Simulation summary

DFT-PBEsol gives Ga5AlN2Sb4 (P3m1) a volume of the conventional unit cell of 271.2 Å³ and a number of formula units Z of 1.
r2SCAN+rVV10 predicts that Ba2ZnSb (Amm2) has a volume of the conventional unit cell (8 atoms) of 294.8 Å³ and a volume per atom of 36.85 Å³.
DFT (r2SCAN) predicts that BaYSnP3 (Cmcm) has a volume of the conventional unit cell (24 atoms) of 655.0 Å³.
r2SCAN+U predicts that Co2GeO5 (C2/c) has a volume of the conventional unit cell (32 atoms) of 280.6 Å³.